Calculated properties

When wurtzite GaSb (space group P63mc) is calculated with DFT-PBEsol, the volume of the conventional unit cell is 114.1 Å³, the number of formula units Z is 2 and the volume per atom is 28.53 Å³. When AuS$_2$I (space group C222$_1$, orthorhombic) is calculated with BEEF-vdW, the volume of the conventional unit cell (16 atoms) is 530.2 Å³. We ran DFT (LDA) on Zn4S2SeTe (space group R3m) and found that its volume of the conventional unit cell (hexagonal axes) is 516.6 Å³ and its number of atoms in the cell is 24. We ran DFT-PBE on titanium niobium nitride (Ti$_3$NbN$_4$) (space group Pm$\bar{3}$m, cubic) and found that its volume of the conventional unit cell (Z = 1) is 79.46 Å³ and its volume per atom is 9.933 Å³. We ran DFT-PBEsol on barium osmium nitride (Ba$_2$OsN$_2$) (space group I4/mmm, tetragonal) and found that its volume of the conventional unit cell is 220.3 Å³ and its number of formula units Z is 2. We ran DFT (r2SCAN) on magnesium molybdenum nitride (Mg$_4$Mo$_2$N) (space group I4/mmm, tetragonal) and found that its volume of the conventional unit cell is 241.8 Å³, its number of atoms in the cell is 14 and its volume per atom is 17.27 Å³. When the Mg-Zn compound Mg$_2$Zn (space group Pnnm, orthorhombic) is calculated with DFT (r2SCAN), the volume of the conventional unit cell is 116.2 Å³ and the number of atoms in the cell is 6. We ran vdW-DF3-opt2 on BaSbTe$_2$F (space group P2$_1$/m, monoclinic) and found that its volume of the conventional unit cell (Z = 2) is 309.1 Å³.